formula & space group & method & remark & result \\
\hline
Ti8Al2C3N3 & No. 164 & r²SCAN & - & reflectance (450 nm) 48 %; reflectance (550 nm) 54 %; reflectance (633 nm) 60 %; reflectance (650 nm) 60 % \\
Rb3Ce2YTe6 & C2/m & r²SCAN+rVV10 & - & energy above hull 2 meV/atom; cohesive energy 4.21 eV/atom; density 4.97 g/cm³; formation energy with spin-orbit coupling -1.653 eV/atom \\
Imm2 Cu2GeTe3(010) on Pa-3 PtP2(100) & - & r²SCAN+rVV10 & this method failed a lab check: work of separation & work of separation 1.12 J/m² \\
CaGa2Al & No. 63 & r²SCAN & - & volume 20.1 Å³/atom \\